First-principles data

Crystal; Theory; Remark; Result
orthorhombic Sr3As4 (010)/trigonal CaMg2Bi2 (01-11) interface, lattice match 2; r2SCAN+rVV10; -; "interface separation energy 0.439 J/m²; shortest distance across the interface 2.66 Å; interfacial dipole shift -1.53 eV"
cubic CdS (110)/cubic AlAs (110) interface; r2SCAN+rVV10; -; "interface separation energy 1.68 J/m²; shortest distance across the interface 2.30 Å; interfacial dipole shift -0.120 eV"
orthorhombic Ba3P4 (110)/cubic MgRh2O4 (100) interface; r2SCAN+rVV10; -; "interface separation energy 2.94 J/m²; shortest distance across the interface 1.55 Å; interfacial dipole shift -2.15 eV"
P-6m2 WC(10-10) on I41/amd Mo2N(001); r2SCAN+rVV10; -; "interface separation energy 4.35 J/m²; shortest distance across the interface 2.00 Å; contact potential difference V_CPD 1.80 eV"
P63/mmc Ti(0001) on P-31c Ti6O(0001); r2SCAN+rVV10; -; "interface separation energy 4.72 J/m²; shortest distance across the interface 2.08 Å; contact potential difference V_CPD 0.556 eV"
cubic ZrMo2 (110)/orthorhombic Au2O3 (010) interface; r2SCAN+rVV10; this method failed a lab check: work of separation; interface separation energy 7.95 J/m²
orthorhombic Sb2S3 (100)/rhombohedral NaHoS2 (10-14) interface; r2SCAN+rVV10; -; "interface separation energy 0.29 J/m²; shortest distance across the interface 2.89 Å; interfacial dipole shift -0.09 eV"
hexagonal Be (0001)/orthorhombic LaYO3 (110) interface; r2SCAN+rVV10; this method failed a lab check: work of separation; interface separation energy 1.42 J/m²
cubic ZnSe (100)/tetragonal Pb2ZrTiO6 (110) [perovskite (100)] interface; r2SCAN+rVV10; -; "interface separation energy 1.10 J/m²; shortest distance across the interface 1.93 Å; interfacial dipole shift 0.782 eV"
orthorhombic CaB2O4 (001)/chalcopyrite CuAlTe2 (110) interface; r2SCAN+rVV10; -; "interface separation energy 0.46 J/m²; shortest distance across the interface 1.76 Å; interfacial dipole shift -1.21 eV"
orthorhombic YSi (010)/orthorhombic AlTaO4 (001) interface; r2SCAN+rVV10; this method failed a lab check: work of separation; interface separation energy 1.54 J/m²
rhombohedral MgAl2Se4 (0001)/orthorhombic Ag2BaSnS4 (010) interface; r2SCAN+rVV10; -; "interface separation energy 0.20 J/m²; shortest distance across the interface 3.57 Å; interfacial dipole shift -0.19 eV"
cubic MgS (100)/cubic SrTiO3 (100) interface; r2SCAN+rVV10; -; "interface separation energy 0.627 J/m²; shortest distance across the interface 2.05 Å; interfacial dipole shift 0.530 eV"
orthorhombic BaPdS2 (110)/hexagonal ZnO (0001)A interface; r2SCAN+rVV10; -; "interface separation energy 1.28 J/m²; shortest distance across the interface 2.26 Å; interfacial dipole shift -0.266 eV"
wolframite-type NiWO4 (010)/monoclinic MgWO4 (010) interface, lattice match 2; r2SCAN+rVV10; -; "interface separation energy 1.83 J/m²; shortest distance across the interface 2.08 Å; interfacial dipole shift 0.455 eV"
hexagonal YGa2 (0001)/trigonal HfS2 (0001) interface; r2SCAN+rVV10; this method failed a lab check: work of separation; interface separation energy 2.10 J/m²